Simulation summary

According to r2SCAN meta-GGA, monoclinic Lu2Te4O11 in #15 has a bulk modulus B0 of 66 GPa.

According to SevenNet-0 (machine-learned potential), monoclinic Sn2AgCu3Y4 in #8 has an average volume per atom of 22.0 A^3/atom.